B1 indium arsenide / DFT-PBEsol / volume of the conventional unit cell 180.8 Å³ / number of atoms in the cell 8
SnO₂ (tin dioxide) (No. 15) / MACE-MPA-0 (machine-learned potential) / volume of the conventional unit cell 407.5 Å³ / number of formula units Z 8
Ac2MnPdO6 (P21/c) / r2SCAN+U / volume of the conventional unit cell (Z = 2) 262.4 Å³
Cd₄MgTe₅ (No. 119) / DFT (r2SCAN) / volume of the conventional unit cell 699.0 Å³ / number of formula units Z 2
CoHf₃SSeTi₃ (No. 174) / hybrid DFT (HSE06) / volume of the conventional unit cell (Z = 1) 146.2 Å³ / volume per atom 16.24 Å³
AlAs₂In₇P₆ (No. 6) / DFT-PBE / volume of the conventional unit cell (16 atoms) 426.0 Å³
CoIr₂Ta (No. 40) / DFT-PBEsol / volume of the conventional unit cell 220.8 Å³ / number of formula units Z 4 / volume per atom 13.80 Å³
Ga₃N₄Y (No. 6) / DFT (r2SCAN) / volume of the conventional unit cell 103.4 Å³ / number of formula units Z 1
wurtzite BeTe (P63mc) / PBE+D3 / volume of the conventional unit cell 89.18 Å³ / number of formula units Z 2
La₄O₈Pt (No. 65) / DFT (r2SCAN) / volume of the conventional unit cell (26 atoms) 377.0 Å³
CsLaSeTe (Pmm2) / PET-MAD-S 1.6 (machine-learned potential) / volume of the conventional unit cell (4 atoms) 210.6 Å³
Al₃O₆Sc (No. 164) / DFT-PBE / volume of the conventional unit cell 100.2 Å³ / number of atoms in the cell 10 / volume per atom 10.02 Å³
CPdSi (No. 216) / PET-OMat-S (machine-learned potential) / volume of the conventional unit cell 162.5 Å³ / number of atoms in the cell 12 / volume per atom 13.54 Å³
AsCu₆SbSe₈ (No. 38) / DFT (r2SCAN) / volume of the conventional unit cell 705.1 Å³ / number of atoms in the cell 32
CsH₆IrPb (No. 160) / DFT (r2SCAN) / volume of the conventional unit cell (hexagonal axes) 445.8 Å³ / number of formula units Z 3 / volume per atom 16.51 Å³
Al₅As₇Ga₃P (No. 160) / DFT-PBEsol / volume of the conventional unit cell (hexagonal axes) 1081 Å³ / number of formula units Z 3